Crystal; Symmetry; Functional; Volume of the unit cell (14 atoms) [Å³]
barium scandium oxide (Ba2ScO4); I4/mmm, no. 139; MACE-MPA-0 (machine-learned potential); 238.5